DFT results

formula & method & result \\
\hline
zirconium dihydride (101)/CaGeN2 (110) & r²SCAN+rVV10 & shortest distance across 2.03 Å; interface dipole 0.62 eV \\
body-centered cubic tungsten (100)/titanium disilicide (010) [Cmcm] & r²SCAN+rVV10 & shortest distance across 2.45 Å \\
copper tantalum selenide (110)/zinc germanium arsenide (110) & r²SCAN+rVV10 & shortest distance across 2.28 Å \\
thulium (0001)/tellurium (10-10) & r²SCAN+rVV10 & shortest distance across 2.93 Å; interface dipole -1.11 eV \\
P63/mcm Zr5Si3(0001) on Fd-3m Ge(111) & r²SCAN+rVV10 & shortest distance across 2.60 Å; interface dipole -1.64 eV \\
Pd4Se (100)/scandium fluoride (110) & r²SCAN+rVV10 & shortest distance across 2.33 Å; interface dipole -1.72 eV \\
PtTe (0001)/germanium (111), fit 2 & r²SCAN+rVV10 & shortest distance across 2.70 Å; interface dipole -0.131 eV \\
niobium tetratelluride (100)/zinc tin arsenide (110) & r²SCAN+rVV10 & shortest distance across 2.63 Å; interface dipole -0.271 eV \\
ruthenium aluminide (111)/hexagonal zinc sulfide (0001)A [4H polytype] & r²SCAN+rVV10 & shortest distance across 2.15 Å; interface dipole -0.35 eV \\
SrGa4 (112)/monoclinic alumina (100) & r²SCAN+rVV10 & shortest distance across 2.58 Å; interface dipole 0.69 eV \\
scandium trialuminide (111)/trigonal lanthanum oxide (0001) & r²SCAN+rVV10 & shortest distance across 1.92 Å; interface dipole 2.20 eV \\
gold (110)/SrN6 (011) & r²SCAN+rVV10 & shortest distance across 2.29 Å; interface dipole 0.69 eV \\
P3221 SiO2(10-10) on Pcca BiGaO3(010) & r²SCAN+rVV10 & shortest distance across 1.61 Å \\
Fm-3m Pt(100) on I4/mmm Sr2TiO4(001) & r²SCAN+rVV10 & shortest distance across 2.16 Å; interface dipole 4.00 eV \\
gold (111)/niobium arsenide (001) & r²SCAN+rVV10 & shortest distance across 2.73 Å \\
palladium diarsenide (111)/lanthanum oxyselenide (0001) & r²SCAN+rVV10 & shortest distance across 2.16 Å; interface dipole 1.20 eV \\
palladium (110)/Bi2In4S9 (001) & r²SCAN+rVV10 & shortest distance across 2.30 Å; interface dipole -0.202 eV \\
actinium (100)/zinc aluminum selenide (100) & r²SCAN+rVV10 & shortest distance across 3.07 Å; interface dipole -2.13 eV \\
iridium oxide (100)/scandium fluoride (110) & r²SCAN+rVV10 & shortest distance across 2.00 Å; interface dipole -1.38 eV \\
titanium diantimonide (101)/silver tetrafluoroaurate (110) & r²SCAN+rVV10 & shortest distance across 1.80 Å; interface dipole -0.90 eV \\
lanthanum copper oxysulfide (001)/strontium bismuth tantalate (100) & r²SCAN+rVV10 & shortest distance across 1.95 Å \\
hexagonal molybdenum disulfide (0001)/copper niobium sulfide (110) & r²SCAN+rVV10 & shortest distance across 2.20 Å \\
trititanium aluminide (0001)/sodium bromide (100) & r²SCAN+rVV10 & shortest distance across 2.78 Å; interface dipole 1.91 eV \\
vanadium phosphide (10-10)/CaMg2Sb2 (10-11) & r²SCAN+rVV10 & shortest distance across 2.56 Å; interface dipole 1.50 eV \\